{"formula": "RuO3", "sg": "No. 40", "xc": "DFT-r2SCAN", "E_form [eV atom⁻¹]": -0.6}
{"formula": "AgPd4W", "sg": "No. 47", "xc": "EAM (force field)", "remark": "without LO-TO splitting", "maximum zone-center phonon frequency (no LO-TO splitting) [1/cm]": 191}
{"formula": "PdZr4N2", "sg": "No. 63", "xc": "DFT-r2SCAN", "distance between the nearest zirconium and nitrogen atoms [Å]": 2.27, "distance between the nearest zirconium and palladium atoms [Å]": 2.68}
{"formula": "antifluorite Mg2Sn", "sg": "Fm-3m", "xc": "OFR2", "compression modulus [GPa]": 54, "experiment": "bulk modulus 41 GPa"}